First-principles data

Y-segregated Σ5(310) GB in Au by VASP (PBEsol) => grain boundary energy per unit area -0.218 J m-2, work per unit area to separate the interface into two free surfaces 2.40 J m-2, E_seg -1.25 eV per solute, segregation energy ΔE_seg for the least favourably bound solute atom -1.25 eV